DFT results

1. antiferroelectric PbZrO3(001) (distorted by relaxation) deposited on face-centered cubic Al(100): r2SCAN+rVV10 (remark: this method missed its lab check) film material's bulk static relative permittivity normal to the interface 89.1, optical dielectric constant of the film's bulk crystal along the film normal 5.72